Calculated properties

compound	symmetry	functional	smallest direct bandgap in single-shot GW (G₀W₀) with spin–orbit effects [eV]	theoretical G0W0+SOC direct–fundamental gap difference [eV]
Mg4TeS3	R3m	G0W0@r2SCAN (with r2SCAN's spin-orbit coupling added)	2.81	0.00